{"compound": "monoclinic HfO₂", "system": "Sn–S complex (Sn_{Hf}–S_{O})", "method": "HSE06", "remark": "a level of S_O–Sn_Hf may be missing", "metastable transition level above valence band (-1/-2) [eV]": 4.27, "metastable transition level below conduction band (-1/-2) [eV]": 1.42}